Simulation summary

When C6 Mg1 N6 Na4 S6 (space group #163) is calculated with r²SCAN, the u_rms,∥c(Na, 298 K) is 0.175 Å, the rms displacement of Na perpendicular to c at 298 K is 0.196 Å, the u_rms,∥c(Mg, 298 K) is 0.138 Å, the rms displacement of Mg perpendicular to c at 298 K is 0.132 Å, the u_rms,∥c(C, 298 K) is 0.149 Å and the rms displacement of C perpendicular to c at 298 K is 0.146 Å.
We ran r²SCAN on As1 Ce1 Rh1 (space group #62) and found that its rms vibrational amplitude of As in the a direction at 298 K is 0.129 Å, its rms displacement u_rms of As along [010] at T = 298 K is 0.086 Å and its u_rms,∥c(As, 298 K) is 0.087 Å.
When SrLaNiO4 (space group Cmcm) is calculated with r2SCAN+U, the rms vibrational amplitude of Ni in the a direction at 298 K is 0.051 Å, the rms displacement u_rms of Ni along [010] at T = 298 K is 0.066 Å, the u_rms,∥c(Ni, 298 K) is 0.051 Å, the rms vibrational amplitude of O in the a direction at 298 K is 0.091 Å, the rms displacement u_rms of O along [010] at T = 298 K is 0.093 Å and the u_rms,∥c(O, 298 K) is 0.091 Å.
When natrolite (Na₂Al₂Si₃O₁₀·2H₂O) is calculated with r²SCAN, the rms vibrational amplitude of Na in the a direction at 298 K is 0.121 Å, the rms displacement u_rms of Na along [010] at T = 298 K is 0.121 Å, the u_rms,∥c(Na, 298 K) is 0.130 Å, the rms vibrational amplitude of Al in the a direction at 298 K is 0.080 Å, the rms displacement u_rms of Al along [010] at T = 298 K is 0.071 Å and the u_rms,∥c(Al, 298 K) is 0.081 Å.
When Ba5 Sn1 Te6 (space group #12) is calculated with r2SCAN+rVV10, the rms vibrational amplitude of Te in the a direction at 298 K is 0.123 Å, the rms displacement u_rms of Te along [010] at T = 298 K is 0.122 Å and the u_rms,∥c(Te, 298 K) is 0.124 Å.
When Ba2 O3 Sr1 (space group #70) is calculated with r²SCAN, the rms vibrational amplitude of O in the a direction at 298 K is 0.107 Å, the rms displacement u_rms of O along [010] at T = 298 K is 0.107 Å and the u_rms,∥c(O, 298 K) is 0.107 Å.
When Ge2 La1 Rh1 (space group #63) is calculated with r²SCAN, the rms vibrational amplitude of Ge in the a direction at 298 K is 0.105 Å, the rms displacement u_rms of Ge along [010] at T = 298 K is 0.081 Å and the u_rms,∥c(Ge, 298 K) is 0.087 Å.
We ran r²SCAN on Ba2Si (space group Pnma) and found that its rms vibrational amplitude of Ba in the a direction at 298 K is 0.146 Å, its rms displacement u_rms of Ba along [010] at T = 298 K is 0.149 Å, its u_rms,∥c(Ba, 298 K) is 0.140 Å, its rms vibrational amplitude of Si in the a direction at 298 K is 0.140 Å, its rms displacement u_rms of Si along [010] at T = 298 K is 0.138 Å and its u_rms,∥c(Si, 298 K) is 0.136 Å.
We ran r2SCAN+U on Br2 F4 K2 V1 (space group #69) and found that its rms vibrational amplitude of Br in the a direction at 298 K is 0.122 Å, its rms displacement u_rms of Br along [010] at T = 298 K is 0.183 Å, its u_rms,∥c(Br, 298 K) is 0.183 Å, its rms vibrational amplitude of F in the a direction at 298 K is 0.152 Å, its rms displacement u_rms of F along [010] at T = 298 K is 0.218 Å and its u_rms,∥c(F, 298 K) is 0.216 Å.
We ran r²SCAN on baddeleyite-type NbON and found that its rms vibrational amplitude of N in the a direction at 298 K is 0.065 Å, its rms displacement u_rms of N along [010] at T = 298 K is 0.060 Å and its u_rms,∥c(N, 298 K) is 0.060 Å.
We ran r2SCAN+U on AlCrSbO6 (space group P42nm) and found that its u_rms,∥c(Al, 298 K) is 0.054 Å, its rms displacement of Al perpendicular to c at 298 K is 0.061 Å, its u_rms,∥c(Cr, 298 K) is 0.047 Å, its rms displacement of Cr perpendicular to c at 298 K is 0.054 Å, its u_rms,∥c(Sb, 298 K) is 0.045 Å and its rms displacement of Sb perpendicular to c at 298 K is 0.051 Å.
We ran r²SCAN on Ag1 Br1 F8 Rb2 (space group #71) and found that its rms vibrational amplitude of Rb in the a direction at 298 K is 0.158 Å, its rms displacement u_rms of Rb along [010] at T = 298 K is 0.166 Å, its u_rms,∥c(Rb, 298 K) is 0.131 Å, its rms vibrational amplitude of Ag in the a direction at 298 K is 0.124 Å, its rms displacement u_rms of Ag along [010] at T = 298 K is 0.146 Å and its u_rms,∥c(Ag, 298 K) is 0.106 Å.
When O8 Sr2 Zr3 (space group #12) is calculated with r²SCAN, the rms vibrational amplitude of Sr in the a direction at 298 K is 0.077 Å, the rms displacement u_rms of Sr along [010] at T = 298 K is 0.081 Å, the u_rms,∥c(Sr, 298 K) is 0.087 Å, the rms vibrational amplitude of Zr in the a direction at 298 K is 0.079 Å, the rms displacement u_rms of Zr along [010] at T = 298 K is 0.067 Å and the u_rms,∥c(Zr, 298 K) is 0.066 Å.
We ran r2SCAN+U on F4 Ni1 Zn1 (space group #2) and found that its rms vibrational amplitude of Zn in the a direction at 298 K is 0.091 Å, its rms displacement u_rms of Zn along [010] at T = 298 K is 0.096 Å, its u_rms,∥c(Zn, 298 K) is 0.083 Å, its rms vibrational amplitude of Ni in the a direction at 298 K is 0.084 Å, its rms displacement u_rms of Ni along [010] at T = 298 K is 0.094 Å and its u_rms,∥c(Ni, 298 K) is 0.081 Å.
We ran r2SCAN+rVV10 on β-HfNCl and found that its u_rms,∥c(Hf, 298 K) is 0.073 Å, its rms displacement of Hf perpendicular to c at 298 K is 0.060 Å, its u_rms,∥c(N, 298 K) is 0.078 Å, its rms displacement of N perpendicular to c at 298 K is 0.069 Å, its u_rms,∥c(Cl, 298 K) is 0.084 Å and its rms displacement of Cl perpendicular to c at 298 K is 0.094 Å.
When As2 In1 K2 Na1 (space group #72) is calculated with r2SCAN+rVV10, the rms vibrational amplitude of K in the a direction at 298 K is 0.157 Å, the rms displacement u_rms of K along [010] at T = 298 K is 0.145 Å, the u_rms,∥c(K, 298 K) is 0.173 Å, the rms vibrational amplitude of Na in the a direction at 298 K is 0.123 Å, the rms displacement u_rms of Na along [010] at T = 298 K is 0.153 Å and the u_rms,∥c(Na, 298 K) is 0.133 Å.
We ran r²SCAN on Cu2HfTeSeS (space group C2/m) and found that its rms vibrational amplitude of S in the a direction at 298 K is 0.097 Å, its rms displacement u_rms of S along [010] at T = 298 K is 0.092 Å and its u_rms,∥c(S, 298 K) is 0.104 Å.
When As1 Gd1 O1 Zn1 (space group #129) is calculated with r²SCAN, the u_rms,∥c(O, 298 K) is 0.093 Å and the rms displacement of O perpendicular to c at 298 K is 0.076 Å.
We ran r2SCAN+U on Na2Co(SeO4)2·2H2O (space group P-1) and found that its rms vibrational amplitude of Na in the a direction at 298 K is 0.129 Å, its rms displacement u_rms of Na along [010] at T = 298 K is 0.134 Å, its u_rms,∥c(Na, 298 K) is 0.168 Å, its rms vibrational amplitude of Co in the a direction at 298 K is 0.095 Å, its rms displacement u_rms of Co along [010] at T = 298 K is 0.098 Å and its u_rms,∥c(Co, 298 K) is 0.093 Å.
When WMoSe3S (space group P3m1) is calculated with r2SCAN+rVV10, the u_rms,∥c(S, 298 K) is 0.070 Å and the rms displacement of S perpendicular to c at 298 K is 0.074 Å.
We ran r²SCAN on Na2 O3 S2 (space group #14) and found that its rms vibrational amplitude of O in the a direction at 298 K is 0.137 Å, its rms displacement u_rms of O along [010] at T = 298 K is 0.137 Å and its u_rms,∥c(O, 298 K) is 0.141 Å.
We ran r²SCAN on K2 O11 Sb4 (space group #12) and found that its rms vibrational amplitude of O in the a direction at 298 K is 0.092 Å, its rms displacement u_rms of O along [010] at T = 298 K is 0.096 Å and its u_rms,∥c(O, 298 K) is 0.091 Å.
When Ba3 Ca1 O9 Ru2 (space group #164) is calculated with r²SCAN, the u_rms,∥c(O, 298 K) is 0.090 Å and the rms displacement of O perpendicular to c at 298 K is 0.089 Å.
We ran r²SCAN on Al2 Cr1 S4 (space group #2) and found that its rms vibrational amplitude of S in the a direction at 298 K is 0.086 Å, its rms displacement u_rms of S along [010] at T = 298 K is 0.079 Å and its u_rms,∥c(S, 298 K) is 0.085 Å.
We ran r²SCAN on O7 Re1 Sm3 (space group #38) and found that its rms vibrational amplitude of O in the a direction at 298 K is 0.079 Å, its rms displacement u_rms of O along [010] at T = 298 K is 0.090 Å and its u_rms,∥c(O, 298 K) is 0.114 Å.
When Al1 Hf3 N1 (space group #63) is calculated with r²SCAN, the rms vibrational amplitude of Hf in the a direction at 298 K is 0.057 Å, the rms displacement u_rms of Hf along [010] at T = 298 K is 0.060 Å, the u_rms,∥c(Hf, 298 K) is 0.059 Å, the rms vibrational amplitude of Al in the a direction at 298 K is 0.080 Å, the rms displacement u_rms of Al along [010] at T = 298 K is 0.068 Å and the u_rms,∥c(Al, 298 K) is 0.065 Å.
We ran r²SCAN on Mg1 O8 P2 Sn1 (space group #12) and found that its rms vibrational amplitude of P in the a direction at 298 K is 0.060 Å, its rms displacement u_rms of P along [010] at T = 298 K is 0.057 Å, its u_rms,∥c(P, 298 K) is 0.068 Å, its rms vibrational amplitude of O in the a direction at 298 K is 0.080 Å, its rms displacement u_rms of O along [010] at T = 298 K is 0.080 Å and its u_rms,∥c(O, 298 K) is 0.081 Å.
We ran r²SCAN on Al1 B2 Li3 O6 (space group #2) and found that its rms vibrational amplitude of Li in the a direction at 298 K is 0.103 Å, its rms displacement u_rms of Li along [010] at T = 298 K is 0.127 Å, its u_rms,∥c(Li, 298 K) is 0.117 Å, its rms vibrational amplitude of Al in the a direction at 298 K is 0.067 Å, its rms displacement u_rms of Al along [010] at T = 298 K is 0.085 Å and its u_rms,∥c(Al, 298 K) is 0.084 Å.
When K2 Mg1 O7 V2 (space group #136) is calculated with r²SCAN, the u_rms,∥c(O, 298 K) is 0.128 Å and the rms displacement of O perpendicular to c at 298 K is 0.139 Å.
When N4 Si1 Sn1 Zn2 (space group #31) is calculated with r²SCAN, the rms vibrational amplitude of Zn in the a direction at 298 K is 0.073 Å, the rms displacement u_rms of Zn along [010] at T = 298 K is 0.067 Å, the u_rms,∥c(Zn, 298 K) is 0.071 Å, the rms vibrational amplitude of Sn in the a direction at 298 K is 0.058 Å, the rms displacement u_rms of Sn along [010] at T = 298 K is 0.060 Å and the u_rms,∥c(Sn, 298 K) is 0.060 Å.
We ran r2SCAN+U on K2Mn3(HPO3)4 (space group R-3m) and found that its u_rms,∥c(P, 298 K) is 0.098 Å, its rms displacement of P perpendicular to c at 298 K is 0.082 Å, its u_rms,∥c(O, 298 K) is 0.126 Å and its rms displacement of O perpendicular to c at 298 K is 0.105 Å.
We ran r2SCAN+rVV10 on Ba2CaBi2 (space group Cmc21) and found that its rms vibrational amplitude of Ba in the a direction at 298 K is 0.125 Å, its rms displacement u_rms of Ba along [010] at T = 298 K is 0.140 Å, its u_rms,∥c(Ba, 298 K) is 0.150 Å, its rms vibrational amplitude of Ca in the a direction at 298 K is 0.114 Å, its rms displacement u_rms of Ca along [010] at T = 298 K is 0.124 Å and its u_rms,∥c(Ca, 298 K) is 0.139 Å.